DFT results

| formula | symmetry | theory | result |
|---|---|---|---|
| BaPmAgTe₃ | Cmcm, No. 63 | r2SCAN+rVV10 | nearest-neighbour Ag–Te distance 2.80 Å; nearest-neighbour Pm–Te distance 3.14 Å; nearest-neighbour Ba–Te distance 3.45 Å |
| CsAcMnTe₃ | P2₁/m, No. 11 | r2SCAN+rVV10 | magnitude of the Mn quadrupole coupling constant 17.8 MHz; Mn NQR frequency ν_NQR (highest line) 5.17 MHz; electric field gradient Vzz at Ac 10.3 ×10²¹ V/m²; asymmetry parameter of the electric field gradient at Ac 0.00 |